First-principles data

Task: estimate the r²SCAN result for K4Zn2OS3 in Cm.
Answer: ρ_calc 2.80 g cm⁻³, energy relative to competing phases 46 meV atom⁻¹ and cohesive energy 3.11 eV/atom

Q: What does r²SCAN give for an AlCo gate on a-SiO2 (remark: a learned potential made the glass)?
A: The effective metal work function is 4.093 eV, the work function Φ of the detached electrode is 4.194 eV and the unrelaxed work of adhesion is 0.539 J/m2.

Q: What does r2SCAN+rVV10 give for rhombohedral ZrCl2(0001) deposited on hexagonal ZnO(0001)B, coincidence cell 2?
A: The work of interfacial separation is 0.486 J/m2 and the minimum atom–atom distance between film and substrate is 2.74 angstrom.

Q: What does r²SCAN give for B35 FeGe (at 600 K)?
A: The median mean free path of heat-carrying phonons is 6.8 nm, the κ-weighted median phonon speed is 2.7 km/s and the median phonon lifetime (heat-carrying modes) is 2.6 ps.

Task: estimate the r2SCAN+U result for K3FeO4 in Pnma.
Answer: K 3p orbital occupancy per atom 5.9, K 3p-band center vs. VBM (occupied states) -13.02 eV, Fe 3d orbital occupancy per atom 5.7, Fe 3d-band center vs. VBM (occupied states) -5.32 eV, O 2p orbital occupancy per atom 5.0 and O 2p-band center vs. VBM (occupied states) -2.72 eV

Q: What does r²SCAN give for Ti2Nb3Mo4 in P-3m1?
A: The unscreened free-electron (Drude) plasma energy is 4.94 eV, the smallest principal Drude plasma energy ħω_p is 4.86 eV, the lowest plasmon frequency is 10.95 eV, the quasi-static Q_LSPR (−ε1/ε2) at 633 nm is 0.11, the solar absorptance αs (opaque) is 33 % and the daylight transmission at 10 nm thickness is 17 %.

Task: estimate the r²SCAN result for La5Pb3As in P63/mcm.
Answer: optical absorption per unit volume of a small spherical particle in water between 400 and 700 nm 14 μm²/μm³ and optical absorption per unit volume of a small spherical particle in water between 700 and 1350 nm 5.4 μm²/μm³

Q: What does r²SCAN give for W on CdTe(001)?
A: The interface energy per unit area is 2.09 J/m2.